ZrRuSb (F-43m) was studied in r2SCAN, where its net transport spin polarization along the majority-spin direction equals 0.0 %, its minimum plasma energy ħω_p over all directions equals 4.12 eV, its plasma frequency maximized over polarization directions equals 4.12 eV, its resistivity scaling figure of merit ρ_0 × λ equals 9.9 10⁻¹⁶ Ω m², its ρλ figure of merit along the optimum axis equals 9.9 10⁻¹⁶ Ω m² and its highest ρλ among the transport axes equals 9.9 10⁻¹⁶ Ω m².
Within phonons alone in r²SCAN, at 300 K, Sc3CBi (Pm-3m) is found to have an electronic mean free path ℓ at T = 300 K calculated with r²SCAN of 3.7 nm.
Ca₂CoFeO₆ (P2₁/c, #14) was studied in HSE06, where its electronic band gap at the HSE06 level equals 0.55 eV.
Within r2SCAN, TiPtSi (Pnma, #62) is found to have a bulk modulus B_0 of 204 GPa.
Ru2TiSi (Fm-3m) was studied in r2SCAN, where its calculated density equals 8.72 g cm⁻³ and its cohesive energy equals 6.45 eV/atom.
Zr(SCN)₂S (P1̄, #2) was studied in r2SCAN, where its calculated density equals 2.16 g cm⁻³, its E_hull (compound itself excluded from the hull) equals 319 meV atom⁻¹ and its cohesive energy equals 5.31 eV/atom.
Within HSE06, SrTiF6 (R-3) is found to have a calculated smallest valence-to-conduction band separation at the same k-point of 7.28 eV.
Ti2Nb3S2 (I4/mmm) was studied in r2SCAN, where its mean atomic volume equals 17 Å3/atom.
platinum cobalt oxide (CoPtO₂) (R3̄m, #166) was studied in r2SCAN, where its formation energy per atom equals -1.1 eV/atom.
BaCa₂Bi₂ (P3̄m1, #164) was studied in r²SCAN+rVV10, where its calculated density equals 5.26 g cm⁻³, its E_hull (compound itself excluded from the hull) equals -28 meV atom⁻¹ and its cohesive energy equals 3.48 eV/atom.
TaW (Pm3̄m, #221) was studied in PBEsol, where its DOS near E_F (about ±0.2 eV) equals 0.678 states/eV per atom, its ⟨v_F⟩ equals 7.211 10⁵ m/s, its polarization-averaged intraband plasma energy equals 8.242 eV and its ρ_0λ averaged over transport directions equals 6.122 10⁻¹⁶ Ω m².
iron mononitride (FeN) (P6₃mc, #186) was studied in r2SCAN, where its calculated density equals 5.24 g cm⁻³, its E_hull (compound itself excluded from the hull) equals 27 meV atom⁻¹ and its cohesive energy equals 4.85 eV/atom.
Within r²SCAN+U, NaMn₂O₄ (Cmcm, #63) is found to have a calculated density of 4.74 g cm⁻³ and a DOS at the Fermi level of 0.22 per eV per atom.
MnFe₃B (Cmcm, #63) was studied in r2SCAN, where its formation energy per atom equals -0.2 eV/atom.
Within r2SCAN, kyawthuite (bismuth antimonate) is found to have a highest hole effective mass in any crystal direction of 9.98 mₑ, a splitting between the top two valence bands at the VBM of 0.26 eV, a minimum energy separation to the next conduction band for states near the CBM of 0.74 eV, a smallest energy separation to the next band among states near the valence band maximum of 0.10 eV, a magnitude of the exchange splitting of the conduction band edge of 0.00 eV and a depth of the highest opposite-spin valence state below the valence band maximum of 0.00 eV.
SrCd₂Sb₂ (P3̄m1, #164) was studied in r²SCAN, of the electrons alone, at long wavelengths, where its Δn equals 0.328 and its optical index n equals 3.594.